Calculated properties

- K$_2$LiSb$_3$O$_9$ in Pnn2: HSE06 unit cell volume 852.0 Å³, number of formula units Z 4
- NbCo3B4 in P63/m: PBE unit cell volume 141.4 Å³, number of atoms in the cell 16
- Ca$_3$Mn$_2$O$_7$ in Cmc2$_1$: r²SCAN unit cell volume (Z = 4) 528.5 Å³, volume per atom 11.01 Å³
- WTi3Se5Te2S in P3m1: rVV10 unit cell volume 278.9 Å³, number of formula units Z 1
- GaAlAs$_2$ in P3m1: HSE06 unit cell volume 275.3 Å³, number of formula units Z 3
- SrCuBiS3 in Cmcm: HSE06 unit cell volume (24 atoms) 545.3 Å³
- YCrO$_3$ (yttrium orthochromite) in R$\bar{3}$c: r2SCAN+U unit cell volume (hexagonal axes) 327.9 Å³, number of formula units Z 6
- LaAl$_2$Ge$_2$ in P$\bar{3}$m1: MACE-MPA-0 (machine-learned potential) unit cell volume 113.4 Å³, number of formula units Z 1
- Ta$_4$RhSn in I422: HSE06 unit cell volume 217.2 Å³, number of atoms in the cell 12, volume per atom 18.10 Å³
- Sb$_3$AsS$_6$ in P2$_1$/m: rVV10 unit cell volume (20 atoms) 512.7 Å³, volume per atom 25.64 Å³
- Ir$_8$Cu$_2$Al$_5$Ga in Amm2: HSE06 unit cell volume 423.7 Å³, number of formula units Z 2
- USi$_2$ (uranium disilicide) in I4$_1$/amd: PBE unit cell volume 215.9 Å³, number of formula units Z 4
- CaMgS$_2$ in R$\bar{3}$m: LDA unit cell volume (hexagonal axes, Z = 3) 230.0 Å³, volume per atom 19.17 Å³
- Na$_5$Li$_3$S$_4$ in Pm: BEEF-vdW unit cell volume 231.4 Å³, number of formula units Z 1
- ErPdSb in F-43m: rVV10 unit cell volume (Z = 4) 289.4 Å³
- HgAlSbSe in R3m: PBEsol+U unit cell volume (hexagonal axes, Z = 3) 345.9 Å³
- AlBP$_2$ in R3m: r²SCAN unit cell volume (hexagonal axes) 191.9 Å³, number of atoms in the cell 12
- CaIrN in P4$_2$/mmc: HISS (remark: doubtful: it relaxed to a cell whose proportions differ from the given one's by over 8%) unit cell volume (6 atoms) 99.21 Å³
- Cu$_2$MnTi$_2$O$_8$ in C2/m: r2SCAN+U unit cell volume 276.9 Å³, number of formula units Z 2
- NaI (sodium iodide) in Fm$\bar{3}$m: PET-OMat (a learned potential that was trained on PBE), at its own relaxed structure and not DFT's unit cell volume 279.5 Å³, number of formula units Z 4, volume per atom 34.94 Å³
- Cs2RbCl3 in P-3m1: HSE06 unit cell volume 247.3 Å³, number of atoms in the cell 6, volume per atom 41.22 Å³
- Sn7Ge4Pb in P3m1: GFN1-xTB (tight binding) unit cell volume (Z = 1) 369.6 Å³
- WMoO$_6$ in P4mm: PBEsol unit cell volume 111.5 Å³, number of formula units Z 1, volume per atom 13.94 Å³
- NaCl-type radium oxide: r²SCAN unit cell volume (Z = 4) 188.2 Å³